Calculated properties

tetragonal HfSc2Si (space group P4_2/n, no. 86) was studied in r2SCAN (remark: the magnetic order is undecided), where its total magnetic moment equals 0.75 μB/formula unit.
triclinic Na2SbAsSe4 (space group P1, no. 1) was studied in r2SCAN, where its total magnetic moment equals 0.00 μB/formula unit.
Within r2SCAN, tetragonal RuTiBa2O6 (space group P4/mmm, no. 123) (remark: another spin order may be lower) is found to have a total magnetic moment of 2.04 μB/formula unit.
rhombohedral Co3Fe4 (space group R-3m, no. 166) was studied in PBE, where its total magnetic moment equals 15.12 μB/formula unit.
Within r2SCAN, orthorhombic CuSiO3 (space group Pmma, no. 51) is found to have a total magnetic moment of 0.00 μB/formula unit.
Within r2SCAN, tetragonal ReMoSi4 (space group P4/mmm, no. 123) is found to have a total magnetic moment of 0.00 μB/formula unit.
Within r2SCAN, orthorhombic Mg5Sc (space group Cmmm, no. 65) is found to have a total magnetic moment of 0.00 μB/formula unit.
Within r2SCAN, cubic InMoTi2 (space group Fm-3m, no. 225) is found to have a total magnetic moment of 0.00 μB/formula unit.